Computed values

Ge5STe4 (R3m, #160); r2SCAN+rVV10 (remark: doubtful: it relaxed to a cell whose proportions differ from the given one's by over 8%); cell volume V (hexagonal axes): 978.8 Å³; number of atoms in the cell: 30
Li2InGaSe4 (I-4, #82); r2SCAN+D3(BJ)-ATM; conventional cell volume: 390.2 Å³; number of formula units Z: 2
Cs2MnF5 (P4/mmm, #123); r2SCAN+U; cell volume V: 173.8 Å³; number of atoms in the cell: 8
CuAgAs2N4 (I-4); SOGGA; unit-cell volume (Z = 2): 189.0 Å³
As2O5 (C2/c); HSE06; conventional cell volume (Z = 4): 343.3 Å³
CoPt9Zn2 (P4/mmm, #123); r2SCAN; unit-cell volume (Z = 1): 175.8 Å³
wollastonite-type CaGeO3; HSE06; unit-cell volume: 437.4 Å³; number of atoms in the cell: 30
MgZn3O4 (R3m, #160); r2SCAN+rVV10; unit-cell volume (hexagonal axes): 281.8 Å³; number of formula units Z: 3
Rb4Li2BiSb (Amm2, #38); HSE06; unit cell volume (Z = 2): 650.0 Å³
RbCd(CO3)F (P-6c2, #188); r2SCAN; volume of the unit cell: 214.1 Å³; number of formula units Z: 2
InTe2 (P63/mmc); r2SCAN+rVV10; cell volume: 181.6 Å³; number of formula units Z: 2
zinc-blende AlP (F-43m); MS2; unit cell volume: 163.7 Å³; number of atoms in the cell: 8; volume per atom: 20.46 Å³